Computed values

Tb2Mn12B7 (space group Pm) was studied in PBE, where its unit cell volume equals 223.4 Å³ and its number of formula units Z equals 1.
Within LDA, ZrTaRu2 (space group P4/mmm) is found to have a cell volume V of 63.38 Å³ and a number of formula units Z of 1.
Within r2SCAN, PdIn (space group Pm-3m) is found to have a volume of the unit cell of 35.02 Å³ and a number of formula units Z of 1.
V2STe3 (space group P-3m1) was studied in r2SCAN+rVV10, where its conventional cell volume equals 287.5 Å³, its number of atoms in the cell equals 12 and its volume per atom equals 23.96 Å³.
Within LDA, ideal beta-cristobalite GeO2 (space group Fd-3m) is found to have a cell volume of 491.8 Å³ and a number of formula units Z of 8.
SrRhGe3 (space group Cmmm) was studied in r2SCAN, where its unit-cell volume equals 423.2 Å³ and its number of atoms in the cell equals 20.
Within PBEsol, KC (space group Immm) is found to have a volume of the unit cell of 201.4 Å³ and a number of atoms in the cell of 8.
ScTaGe (space group P4/nmm) was studied in r2SCAN, where its conventional cell volume (Z = 2) equals 113.6 Å³ and its volume per atom equals 18.94 Å³.